Simulation summary

DFT-r2SCAN predicts that VMn2Co3 [Cmmm] has a magnetic moment on the vanadium atom of -0.66 Bohr magnetons.
r2SCAN+U predicts that Na4NiPoO6 [P-1] has a magnetic moment on the nickel atom of 1.70 Bohr magnetons.
r2SCAN+rVV10 predicts that C8H18MnN16O6 [#2] has a magnetic moment on the manganese atom of 4.25 Bohr magnetons.
DFT-r2SCAN gives Zr3CoIr2Ga2Al [#38] a magnetic moment on the cobalt atom of 0.95 Bohr magnetons.
r2SCAN+U predicts that BaMgVF6 [#163] has a magnetic moment on the vanadium atom of 2.28 Bohr magnetons.
DFT-r2SCAN gives Ag3CrS4 [#121] a magnetic moment on the chromium atom of 1.45 Bohr magnetons and a magnetic moment on the sulfur atom of -0.09 Bohr magnetons.
DFT-r2SCAN predicts that V4CrCo [#123] has a magnetic moment on the chromium atom of 1.07 Bohr magnetons and a magnetic moment on the cobalt atom of 1.43 Bohr magnetons.
DFT-r2SCAN gives Rb4NaPu3O8 [#166] a magnetic moment on the plutonium atom of 3.88 Bohr magnetons.
r2SCAN+U gives AgPu(SO4)2 [#12] a magnetic moment on the plutonium atom of 4.50 Bohr magnetons.
DFT-r2SCAN gives Ni14PtCu [#38] a magnetic moment on the platinum atom of 0.26 Bohr magnetons.
DFT-r2SCAN predicts that SrNpF6 [#225] has a magnetic moment on the neptunium atom of 2.57 Bohr magnetons.
DFT-r2SCAN predicts that RbK2PtO2 [#58] has a magnetic moment on the platinum atom of 0.40 Bohr magnetons and a magnetic moment on the oxygen atom of 0.21 Bohr magnetons.
r2SCAN+rVV10 predicts that Cs5RuO4F2 [#38] has a magnetic moment on the ruthenium atom of 0.44 Bohr magnetons.
r2SCAN+rVV10 predicts that Fr2NbIBr5 [#107] has a magnetic moment on the niobium atom of 0.70 Bohr magnetons.
r2SCAN+U gives NaLa2NpO6 [#14] a magnetic moment on the neptunium atom of 1.79 Bohr magnetons.
r2SCAN+U predicts that BaLa3Mn4O12 [Im-3m] has a magnetic moment on the manganese atom of 3.30 Bohr magnetons.
r2SCAN+rVV10 gives AgMnP2Se6 [#5] a magnetic moment on the silver atom of -0.05 Bohr magnetons and a magnetic moment on the manganese atom of 4.08 Bohr magnetons.
DFT-r2SCAN gives FeCo2Pt6 [#12] a magnetic moment on the iron atom of 3.44 Bohr magnetons and a magnetic moment on the cobalt atom of 2.22 Bohr magnetons.
r2SCAN+U predicts that K2BaPuBr8 [#10] has a magnetic moment on the plutonium atom of 4.05 Bohr magnetons.
r2SCAN+U+rVV10 predicts that KCuMn2Br8 [P-3] has a magnetic moment on the copper atom of -0.59 Bohr magnetons and a magnetic moment on the manganese atom of 4.29 Bohr magnetons.
DFT-r2SCAN predicts that HfCrZn4 [#216] has a magnetic moment on the hafnium atom of -0.45 Bohr magnetons, a magnetic moment on the chromium atom of 3.12 Bohr magnetons and a magnetic moment on the zinc atom of -0.07 Bohr magnetons.
DFT-r2SCAN gives PuZnAsO [#166] a magnetic moment on the plutonium atom of 4.35 Bohr magnetons, a magnetic moment on the arsenic atom of -0.04 Bohr magnetons and a magnetic moment on the oxygen atom of -0.04 Bohr magnetons.
DFT-r2SCAN gives CrPd14In [#123] a magnetic moment on the chromium atom of 3.35 Bohr magnetons.
r2SCAN+U predicts that RbSrCeCl6 [#163] has a magnetic moment on the cerium atom of 0.99 Bohr magnetons.